First-principles data

MoRu deposited on a-HfO2 by r2SCAN with HSE06 band edges (remark: a learned potential made the glass; doubtful) -> p-SBH 3.805 eV
monoclinic La2(HPO3)3·H2O (C2/c) by r2SCAN -> heat of formation -2.27 eV per atom
orthorhombic SrTeSe2 (Cmc2_1) by r2SCAN -> r2SCAN band gap before spin-orbit correction 0.54 eV
trigonal ordered HfSnS2.5Se1.5 (P3m1), neutral Hf self-interstitial, 48 atoms per supercell, pure elements as reference by TM (remark: doubtful: it includes the strain energy of another functional's geometry) -> formation energy -1.22 eV
tetragonal AlAsO4 (aluminium arsenate) (I-4) by r2SCAN -> ρ 2.82 g/cm³, energy relative to competing phases 13 meV per atom, cohesive energy 5.13 eV per atom [measured: AlAsO4 (alarsite, P3121): density 3.32 g/cm³]
vacancy-ordered double perovskite rubidium hafnium chloride by HSE06 -> computed Eg 5.41 eV
rhombohedral W4CrCo6Si (R-3m) by PBEsol -> ρ 13.71 g/cm³, energy relative to competing phases 1 meV per atom, electronic density of states at the Fermi level N(EF) 0.81 per eV per atom
monoclinic CsRbHgBr4 (P2_1/m) by r2SCAN+rVV10 -> electron effective mass mn* (density of states) 0.52 m_0, effective conduction band density of states (300 K) 9.4e+18 per cm³, energy separation to the next conduction band 0.57 eV, hole mass 1.1 m_0, hole DOS mass mdh 2.5 m_0, effective density of states in the valence band at 300 K 9.8e+19 per cm³